DFT results

r²SCAN+SOC predicts that BaTaN$_{2}$ [Cmce] has a spin splitting ΔE$_{VB}$ of 0.00 meV, a coefficient α of the SOC-induced valence-band spin splitting of 0.00 eV Å, a magnitude of the conduction-band spin splitting of 0.00 meV and a coefficient α of the linear-in-k spin splitting in the conduction band of 0.00 eV Å.
r²SCAN+SOC predicts that Li$_{3}$Ca$_{2}$PaSe$_{6}$ [C2/m] has a spin splitting ΔE$_{VB}$ of 0.00 meV, a coefficient α of the SOC-induced valence-band spin splitting of 0.00 eV Å, a magnitude of the conduction-band spin splitting of 0.00 meV and a coefficient α of the linear-in-k spin splitting in the conduction band of 0.00 eV Å.
r²SCAN+SOC predicts that Ag$_{2}$In$_{2}$GeS$_{6}$ [Cc] has a spin splitting ΔE$_{VB}$ of 0.00 meV and a magnitude of the conduction-band spin splitting of 0.00 meV.
r²SCAN+SOC predicts that Tl2PdI2Cl2 [Pmm2] has a spin splitting ΔE$_{VB}$ of 0.00 meV, a coefficient α of the SOC-induced valence-band spin splitting of 0.08 eV Å, a magnitude of the conduction-band spin splitting of 16 meV and a coefficient α of the linear-in-k spin splitting in the conduction band of 0.14 eV Å.
r²SCAN+SOC predicts that Ba$_{2}$HfF$_{8}$ [Cm] has a spin splitting ΔE$_{VB}$ of 3 meV and a magnitude of the conduction-band spin splitting of 3 meV.
r²SCAN+SOC gives Cs$_{4}$AuI$_{3}$ [Cmmm] a spin splitting ΔE$_{VB}$ of 0.00 meV, a coefficient α of the SOC-induced valence-band spin splitting of 0.00 eV Å, a magnitude of the conduction-band spin splitting of 0.00 meV and a coefficient α of the linear-in-k spin splitting in the conduction band of 0.00 eV Å.
r²SCAN+SOC predicts that C$_{12}$H$_{14}$AgF$_{6}$N$_{6}$P [C2/c] has a spin splitting ΔE$_{VB}$ of 0.00 meV, a coefficient α of the SOC-induced valence-band spin splitting of 0.00 eV Å, a magnitude of the conduction-band spin splitting of 0.00 meV and a coefficient α of the linear-in-k spin splitting in the conduction band of 0.00 eV Å.
r²SCAN+SOC gives HgC$_{2}$NH$_{8}$Br$_{3}$ [P2$_{1}$/m] a spin splitting ΔE$_{VB}$ of 0.00 meV, a coefficient α of the SOC-induced valence-band spin splitting of 0.00 eV Å, a magnitude of the conduction-band spin splitting of 0.00 meV and a coefficient α of the linear-in-k spin splitting in the conduction band of 0.00 eV Å.